Calculated properties

With r²SCAN, we obtain for GaZrSbO6 (P42nm) a convex hull distance ΔE$_{hull}$ of 49 meV/atom, an atomisation energy per atom of 5.52 eV per atom, a density ρ of 6.08 g/cm^3 and a formation energy per atom including spin-orbit coupling of -2.392 eV per atom.

Calculations on LaYTe$_{6}$ (Amm2, #38) with r²SCAN+rVV10 yield an imaginary part of the interband dielectric function at 3 eV of 6.4 and an imaginary part of the interband dielectric function at 5 eV of 9.2.

Calculations on Fe$_{2}$Pd$_{3}$Cu (P4/mmm, #123) with r²SCAN (remark: metallic, and in good metals electrons carry most of the heat) yield a Pugh's ratio B/G of 2.96, a speed of longitudinal sound waves of 5.02 km s⁻¹, a S-wave velocity V$_{S}$ of 2.42 km s⁻¹, an average sound speed v$_{avg}$ of 2.72 km s⁻¹, a Debye temperature of 340 K and a minimum lattice contribution to the thermal conductivity of 0.96 W/(m·K).

With r²SCAN+rVV10, harmonic, we obtain for Sc$_{4}$SbTe$_{3}$ (P6$_{3}$/mmc, #194) (element: Te) a square root of the one-axis MSD of tellurium atoms at 298 K from vdW-corrected r²SCAN of 0.0837 Å.